First-principles data

Q: What does r2SCAN give for TaRhGe [F-43m]?
A: The DOS effective mass md* of the conduction band is 0.67 m0, the 300 K effective density of conduction-band states NC is 1.4e+19 per cm³, the energy of the next conduction band above the lowest one is 0.40 eV, the hole effective mass is 0.95 m0, the mdh* is 5.5 m0 and the effective density of states for holes at room temperature is 3.3e+20 per cm³.

Q: What does r2SCAN give for Ag2TeO5 [Cc]?
A: The DOS effective mass md* of the conduction band is 3.6 m0, the 300 K effective density of conduction-band states NC is 1.7e+20 per cm³, the energy of the next conduction band above the lowest one is 0.12 eV, the hole effective mass is 5.8 m0, the mdh* is 10 m0 and the effective density of states for holes at room temperature is 8e+20 per cm³.

Task: estimate the r²SCAN+rVV10 result for CdSrK2P2 [Pmc21].
Answer: DOS effective mass md* of the conduction band 0.19 m0, 300 K effective density of conduction-band states NC 2.1e+18 per cm³, energy of the next conduction band above the lowest one 1.17 eV, hole effective mass 1.2 m0, mdh* 2.3 m0 and effective density of states for holes at room temperature 8.9e+19 per cm³

Task: estimate the r2SCAN result for Na3YPu2S6 [C2/m].
Answer: DOS effective mass md* of the conduction band 9.9 m0, 300 K effective density of conduction-band states NC 7.8e+20 per cm³, CB1–CB2 separation within the CBM spin channel 0.01 eV, separation between Ec↑ and Ec↓ 0.89 eV, hole effective mass 2.4 m0 and mdh* 1.5 m0

Q: What does r²SCAN+rVV10 give for SnRb2TeS2 [C2/m]?
A: The DOS effective mass md* of the conduction band is 0.60 m0, the 300 K effective density of conduction-band states NC is 1.2e+19 per cm³, the energy of the next conduction band above the lowest one is 0.27 eV, the hole effective mass is 1.3 m0, the mdh* is 1.4 m0 and the effective density of states for holes at room temperature is 4.4e+19 per cm³.

Task: estimate the r²SCAN+rVV10 result for SrLaPS [R3m].
Answer: DOS effective mass md* of the conduction band 1.0 m0, 300 K effective density of conduction-band states NC 2.6e+19 per cm³, energy of the next conduction band above the lowest one 1.99 eV, hole effective mass 1.0 m0, mdh* 1.7 m0 and effective density of states for holes at room temperature 5.5e+19 per cm³

Task: estimate the r²SCAN+rVV10 result for HfBaLi2Cl8 [C2/m].
Answer: DOS effective mass md* of the conduction band 3.1 m0, 300 K effective density of conduction-band states NC 1.3e+20 per cm³, energy of the next conduction band above the lowest one 0.17 eV, hole effective mass 1.3 m0, mdh* 5.1 m0 and effective density of states for holes at room temperature 2.9e+20 per cm³

Q: What does r2SCAN give for NbNaCs2OF5 [I4mm]?
A: The DOS effective mass md* of the conduction band is 13 m0, the 300 K effective density of conduction-band states NC is 1.2e+21 per cm³, the CB1–CB2 separation within the CBM spin channel is 0.00 eV, the mdh* is 31 m0 and the effective density of states for holes at room temperature is 4.3e+21 per cm³.

Q: What does r²SCAN+rVV10 give for Np3HgTl3S8 [P-1]?
A: The DOS effective mass md* of the conduction band is 2.9 m0, the 300 K effective density of conduction-band states NC is 1.2e+20 per cm³, the CB1–CB2 separation within the CBM spin channel is 0.01 eV, the separation between Ec↑ and Ec↓ is 0.91 eV, the hole effective mass is 2.4 m0 and the mdh* is 2.5 m0.

Q: What does r²SCAN+rVV10 give for CH3O4PZn [R-3]?
A: The DOS effective mass md* of the conduction band is 1.1 m0, the 300 K effective density of conduction-band states NC is 2.8e+19 per cm³, the energy of the next conduction band above the lowest one is 0.96 eV, the hole effective mass is 6.8 m0, the mdh* is 11 m0 and the effective density of states for holes at room temperature is 8.9e+20 per cm³.

Task: estimate the r2SCAN result for BaNpO3 [Pm-3m].
Answer: DOS effective mass md* of the conduction band 2.4 m0, 300 K effective density of conduction-band states NC 9.5e+19 per cm³, CB1–CB2 separation within the CBM spin channel 0.00 eV, hole effective mass 2.2 m0, mdh* 3.2 m0 and effective density of states for holes at room temperature 1.5e+20 per cm³

Task: estimate the r2SCAN result for IrTi2CaO8 [Cmmm].
Answer: DOS effective mass md* of the conduction band 5.2 m0, 300 K effective density of conduction-band states NC 3e+20 per cm³, CB1–CB2 separation within the CBM spin channel 0.08 eV, hole effective mass 0.87 m0, mdh* 3.1 m0 and effective density of states for holes at room temperature 1.4e+20 per cm³

Task: estimate the r²SCAN+rVV10 result for K2BaCd2Te4 [C2/m].
Answer: DOS effective mass md* of the conduction band 0.24 m0, 300 K effective density of conduction-band states NC 2.9e+18 per cm³, energy of the next conduction band above the lowest one 0.19 eV, hole effective mass 0.79 m0, mdh* 1.9 m0 and effective density of states for holes at room temperature 6.4e+19 per cm³

Task: estimate the r²SCAN+U result for Ti4Cr2O11 [P-1].
Answer: DOS effective mass md* of the conduction band 3.8 m0, 300 K effective density of conduction-band states NC 1.9e+20 per cm³, CB1–CB2 separation within the CBM spin channel 0.00 eV, hole effective mass 29 m0, mdh* 13 m0 and effective density of states for holes at room temperature 1.2e+21 per cm³

Task: estimate the r²SCAN+U result for MnSbO4 [Pnc2].
Answer: DOS effective mass md* of the conduction band 4.1 m0, 300 K effective density of conduction-band states NC 2.1e+20 per cm³, CB1–CB2 separation within the CBM spin channel 1.38 eV, hole effective mass 6.3 m0, mdh* 4.7 m0 and effective density of states for holes at room temperature 2.6e+20 per cm³

Task: estimate the r²SCAN+rVV10 result for PaOSCl [R3m].
Answer: DOS effective mass md* of the conduction band 16 m0, 300 K effective density of conduction-band states NC 1.6e+21 per cm³, energy of the next conduction band above the lowest one 0.07 eV, hole effective mass 3.1 m0, mdh* 6.6 m0 and effective density of states for holes at room temperature 4.3e+20 per cm³

Task: estimate the r²SCAN+U result for WTaCa2O6 [P21/c].
Answer: DOS effective mass md* of the conduction band 3.9 m0, 300 K effective density of conduction-band states NC 1.9e+20 per cm³, CB1–CB2 separation within the CBM spin channel 0.00 eV, hole effective mass 8.0 m0, mdh* 12 m0 and effective density of states for holes at room temperature 1e+21 per cm³

Q: What does r²SCAN+U give for Mn5W(PO4)6 [P1]?
A: The DOS effective mass md* of the conduction band is 2.9 m0, the 300 K effective density of conduction-band states NC is 1.3e+20 per cm³, the CB1–CB2 separation within the CBM spin channel is 0.37 eV, the separation between Ec↑ and Ec↓ is 0.82 eV, the hole effective mass is 21 m0 and the mdh* is 10 m0.

Q: What does r2SCAN give for VCeO4Cl [C2/m]?
A: The DOS effective mass md* of the conduction band is 16 m0, the 300 K effective density of conduction-band states NC is 1.6e+21 per cm³, the energy of the next conduction band above the lowest one is 0.00 eV, the hole effective mass is 2.0 m0, the mdh* is 8.6 m0 and the effective density of states for holes at room temperature is 6.3e+20 per cm³.

Task: estimate the r²SCAN+rVV10 result for HfLi2Cs2Se4 [C222].
Answer: DOS effective mass md* of the conduction band 0.98 m0, 300 K effective density of conduction-band states NC 2.5e+19 per cm³, energy of the next conduction band above the lowest one 0.29 eV, hole effective mass 1.1 m0, mdh* 1.1 m0 and effective density of states for holes at room temperature 2.8e+19 per cm³

Task: estimate the r²SCAN+U result for MnCoTl2Cl6 [P-1].
Answer: DOS effective mass md* of the conduction band 7.7 m0, 300 K effective density of conduction-band states NC 5.4e+20 per cm³, CB1–CB2 separation within the CBM spin channel 0.09 eV, separation between Ec↑ and Ec↓ 1.38 eV, hole effective mass 4.6 m0 and mdh* 7.7 m0

Task: estimate the r²SCAN+U result for Ni5HfO10B2 [Pnma].
Answer: DOS effective mass md* of the conduction band 10 m0, 300 K effective density of conduction-band states NC 8.5e+20 per cm³, CB1–CB2 separation within the CBM spin channel 0.00 eV, hole effective mass 4.3 m0, mdh* 4.5 m0 and effective density of states for holes at room temperature 2.4e+20 per cm³

Q: What does r²SCAN+rVV10 give for Dy2CeTl3S6 [C2/m]?
A: The DOS effective mass md* of the conduction band is 5.8 m0, the 300 K effective density of conduction-band states NC is 3.5e+20 per cm³, the CB1–CB2 separation within the CBM spin channel is 0.00 eV, the mdh* is 22 m0, the effective density of states for holes at room temperature is 2.5e+21 per cm³ and the ΔE to next VB (same spin) is 0.92 eV.

Task: estimate the r2SCAN result for KTcS2O8 [R-3].
Answer: DOS effective mass md* of the conduction band 6.8 m0, 300 K effective density of conduction-band states NC 4.5e+20 per cm³, CB1–CB2 separation within the CBM spin channel 0.26 eV, separation between Ec↑ and Ec↓ 1.33 eV, hole effective mass 12 m0 and mdh* 9.0 m0